DFT results

r2SCAN+rVV10 gives a nickel(II) sulfide (101̄1) (R3m)/CaGa₄O₇(100) (C2/c) stack a d_min (film–substrate) of 1.94 Å and an interfacial dipole energy of -0.505 eV.
r2SCAN+rVV10 gives a bismuth(011̄2) (R3̄m)/phosphorus(010) (Cmce) stack a d_min (film–substrate) of 3.45 Å and an interfacial dipole energy of -0.404 eV.
r2SCAN+rVV10 predicts that a ZrNi₃(101̄1) (P6₃/mmc)/zinc cyanamide (110) (I4̄2d) stack has a d_min (film–substrate) of 1.91 Å and an interfacial dipole energy of -0.47 eV.
r2SCAN+rVV10 gives a NdPt₂(100) (Fd3̄m)/germanium dioxide (100) (P4₂/mnm) stack a d_min (film–substrate) of 2.29 Å and an interfacial dipole energy of -3.75 eV.
r2SCAN+rVV10 gives a tantalum(110) (Im3̄m)/magnesium orthogermanate (110) (Fd3̄m) stack a d_min (film–substrate) of 2.16 Å and an interfacial dipole energy of 0.201 eV.
r2SCAN+rVV10 predicts that a platinum manganese (101) (P4/mmm)/silica(101̄0) (P3₂21) stack has a d_min (film–substrate) of 1.91 Å.
r2SCAN+rVV10 gives P63/mmc Ti(10-10) on P42/mnm MgF2(100) a d_min (film–substrate) of 1.99 Å and an interfacial dipole energy of -0.36 eV.
r2SCAN+rVV10 predicts that a FeCo(110) (Pm3̄m)/MgO₂H₂(0001) (P3̄m1) stack has a d_min (film–substrate) of 2.47 Å and an interfacial dipole energy of 1.01 eV.
r2SCAN+rVV10 predicts that P-43m Cu3TaSe4(110) on P42/mnm SnO2(100) has a d_min (film–substrate) of 1.92 Å.
r2SCAN+rVV10 predicts that a gold(100) (Fm3̄m)/lithium fluoride (100) (Fm3̄m) stack has a d_min (film–substrate) of 2.86 Å and an interfacial dipole energy of 1.08 eV.
r2SCAN+rVV10 predicts that a tantalum dioxide (100) (P4₂/mnm)/copper gallium diselenide (103) (I4̄2d) stack has a d_min (film–substrate) of 1.94 Å and an interfacial dipole energy of -0.356 eV.
r2SCAN+rVV10 gives Cmcm Hf3AlN(001) on Pmc21 AlGaN2(100) [wurtzite (11-20)] a d_min (film–substrate) of 2.11 Å and an interfacial dipole energy of -0.311 eV.
r2SCAN+rVV10 gives a MgB₉N(101̄1) (R3̄m)/silica(110) (I4̄2d) stack a d_min (film–substrate) of 1.45 Å.
r2SCAN+rVV10 predicts that an YCo₅(0001) (P6/mmm)/magnesium titanate (0001) (R3̄) stack has a d_min (film–substrate) of 2.10 Å and an interfacial dipole energy of 1.71 eV.
r2SCAN+rVV10 predicts that an indium(101) (I4/mmm)/cuprous oxide (111) (Pn3̄m) stack has a d_min (film–substrate) of 2.69 Å and an interfacial dipole energy of -0.36 eV.
r2SCAN+rVV10 gives a tantalum arsenide (001) (I4₁md)/calcium peroxide (001) (I4/mmm) stack a d_min (film–substrate) of 1.95 Å.
r2SCAN+rVV10 predicts that Cmcm V2B3(010) on P213 RuGe(100) has a d_min (film–substrate) of 2.27 Å and an interfacial dipole energy of -0.70 eV.
r2SCAN+rVV10 gives a nickel germanide (001) (Pnma)/Zr₃GeO₈(001) (I4̄2m) stack a d_min (film–substrate) of 1.90 Å and an interfacial dipole energy of -0.05 eV.
r2SCAN+rVV10 predicts that a LaRh(001) (Cmcm)/CaPtO₃(010) (Cmcm) stack has a d_min (film–substrate) of 2.15 Å and an interfacial dipole energy of -4.01 eV.
r2SCAN+rVV10 predicts that a Pt₃Si(101̄) (C2/m)/zinc monoarsenide (010) (Pbca) stack has a d_min (film–substrate) of 2.32 Å and an interfacial dipole energy of 0.33 eV.
r2SCAN+rVV10 gives a silica(101) (I4̄2d)/silicon(111) (Fd3̄m) stack a d_min (film–substrate) of 1.64 Å.
r2SCAN+rVV10 gives a nickel monoboride (010) (Cmcm)/Sb₂TeSe₂(0001) (R3m) stack a d_min (film–substrate) of 2.58 Å.
r2SCAN+rVV10 gives a tantalum nitride (112̄0) (P6̄2m)/tin telluride (100) (Fm3̄m) stack a d_min (film–substrate) of 2.31 Å.
r2SCAN+rVV10 gives P63/mmc C(0001) on P3121 AlPO4(0001) a d_min (film–substrate) of 3.07 Å and an interfacial dipole energy of -0.0809 eV.